DFT results

Crystal & Symmetry & Functional & Result \\
\hline
MgTi2Fe8Ga & R3m & r2SCAN meta-GGA & plasma frequency 3.40 eV; rms Fermi velocity 3.22 ×10⁵ m/s; resistivity times mean free path 15.6 ×10⁻¹⁶ Ω m²; lowest plasma frequency 3.36 eV; highest plasma frequency 3.42 eV; resistivity times mean free path along best axis 15.3 ×10⁻¹⁶ Ω m² \\
tetragonal ScPt₂Ag & I4/mmm & GGA-PBEsol & bulk modulus 180 GPa \\
orthorhombic Sc₃IrO & Cmcm & r2SCAN meta-GGA & elastic constant (C44) 46.9 GPa; elastic constant (C55) 78.4 GPa; elastic constant (C66) 74.1 GPa \\
tetragonal Ni₄PtCu₄ & I4/mmm & r2SCAN meta-GGA & field gradient Vzz (Ni) 1.56 ×10²¹ V/m²; field gradient's asymmetry (Ni) 0.90; quadrupole coupling size (Ni) 6.12 MHz; highest NQR line (Ni) 3.45 MHz; field gradient Vzz (Cu) 0.61 ×10²¹ V/m²; field gradient's asymmetry (Cu) 0.72 \\